Within r2SCAN, Ga$_{2}$Zn$_{5}$Y (#71) is found to have a real part of the dielectric function at 633 nm of -0.72 and an ε$_{2}$ at 633 nm of 27. Within r2SCAN+rVV10, C$_{3}$H$_{12}$N$_{12}$O$_{2}$ (#2) is found to have a Bader partial charge averaged over C sites of 1.20 e, a Bader partial charge averaged over H sites of 0.36 e, a Bader partial charge averaged over O sites of -0.57 e and a Bader partial charge averaged over N sites of -0.57 e. Within B3LYP, a neutral S interstitial in Zn$_{3}$HgS$_{2}$Se$_{2}$ (#156) (48-atom simulation cell) is found to have a calculated largest spacing between adjacent energy levels near the Fermi level of 1.356 eV and a calculated E$_{gap}$ (HOMO-LUMO) of 1.356 eV. HgEu$_{3}$O (#221) was studied in r2SCAN+rVV10, where its interband imaginary permittivity ε″ at 3 eV equals 5.3 and its interband imaginary permittivity ε″ at 5 eV equals 6.2. perovskite-type Rh$_{3}$GdB was studied in r2SCAN, where its heat of formation equals -0.79 eV per atom. Within r2SCAN, YSrSe$_{2}$F (#129) is found to have a Bader volume averaged over Sr sites of 17.7 Å3, a Bader volume averaged over Y sites of 15.8 Å3, a Bader volume averaged over Se sites of 37.0 Å3 and a Bader volume averaged over F sites of 14.0 Å3. Within r2SCAN+rVV10 with HSE06 band edges, Co at an interstitial site in rhombohedral germanium monotelluride (at the chemical potential limit most favorable to the defect) is found to have a defect formation energy ΔH$_{D}$,q (q = +2, E$_{F}$ = E$_{V}$) of 1.77 eV, a defect formation energy ΔH$_{D}$,q (q = +1, E$_{F}$ = E$_{V}$) of 1.52 eV, a defect formation energy ΔH$_{D}$,q (q = 0, E$_{F}$ = E$_{V}$) of 1.98 eV, a defect formation energy ΔH$_{D}$,q (q = -1, E$_{F}$ = E$_{V}$) of 2.18 eV and a defect formation energy ΔH$_{D}$,q (q = -2, E$_{F}$ = E$_{V}$) of 3.22 eV. Sn on Ga's site next to Sn on Ga's site in InGaZnO4 (P2/m) (an ordered alloy) was studied in HSE06, where its E$_{bind}$ (isolated defects minus complex) for Fermi level at the valence band maximum equals -0.44 eV, its E$_{bind}$ (isolated defects minus complex) for Fermi level in the middle of the gap equals -0.44 eV, its E$_{bind}$ (isolated defects minus complex) for Fermi level at the conduction band minimum equals -0.44 eV and its E$_{bind}$ (isolated defects minus complex) for neutral pair from neutral constituents equals -0.44 eV.